Computed values

formula, symmetry, system, method, remark, result
CsTi2Cl7, P21/m, at 600 K, r²SCAN+U+rVV10, -, v_median of heat carriers along the axis of smallest κ 1.1 km s⁻¹; median lifetime of heat-carrying phonons along the direction of lowest thermal conductivity 3.5 ps
C8H8ClCuN2, P-1, -, r²SCAN+rVV10, -, elastic stiffness C45 0.4 GPa; elastic stiffness C46 1.7 GPa; elastic stiffness C56 0.6 GPa
polar orthorhombic HfO2, #29, "N interstitial defect, growth conditions most conducive to defect formation", r²SCAN with HSE06 band edges, further charges may be stable, E_form at the VBM (q = -3) 15.47 eV
Hf2Co7(012) surface, #69, -, DFT-r2SCAN, -, E_vac − EF 4.22 eV
K3YSb2Te6, #12, -, r²SCAN+rVV10 shifted to the HSE06 gap, -, calculated onset–gap separation (E_onset − E_gap) 0.18 eV; direct optical absorption onset E_onset at 10 μm⁻¹ 2.11 eV; limiting efficiency of a 0.5-micrometre-thick solar cell based on the direct absorption spectrum 19.1 %
Cr3Se2S2, C2/m, -, DFT-r2SCAN, -, Fermi-level density of states 0.20 per eV per atom
C6H14N2O9, #15, -, r²SCAN+rVV10 shifted to the HSE06 gap, -, refractive index at 589 nm for light polarized almost perpendicular to the bc plane 1.43; refractive index nb at 589 nm 1.56; 589 nm refractive index for polarization 5° off the c-axis 1.67
Hf2TeO6(0001) surface, #162, -, r²SCAN+rVV10, -, surface energy γ 0.63 J/m²